With r²SCAN shifted to the HSE06 gap + spin-orbit coupling, we obtain for K5AtCl4 [R-3m] an E_onset (direct absorption, α = 1/μm) of 3.96 eV, a calculated onset energy in excess of the band gap E_g of 0.96 eV, an E_onset (direct absorption, α = 10/μm) of 5.42 eV, an α_dir(589 nm) of 0.00 per μm and an ideal PCE at 0.5 μm absorber thickness (direct transitions only) of 2.0 %.